Computed values

Y4PdAl in F-43m by r2SCAN meta-GGA => phonon energy at which the cumulative resistivity at 77 K reaches 50% of its total 10 meV
tetragonal AlIr2TaCa in I-4m2 by r2SCAN meta-GGA => phonon energy at which the cumulative resistivity at 77 K reaches 50% of its total 8.8 meV
tetragonal Sn2ZnY in P4/nmm by PBEsol + spin-orbit coupling => phonon energy at which the cumulative resistivity at 77 K reaches 50% of its total 4.1 meV
orthorhombic Pd4SrB in Pnma by r2SCAN meta-GGA => phonon energy at which the cumulative resistivity at 77 K reaches 50% of its total 10 meV
PdPt2Sn4 in R-3m by PBEsol + spin-orbit coupling => phonon energy at which the cumulative resistivity at 77 K reaches 50% of its total 8.1 meV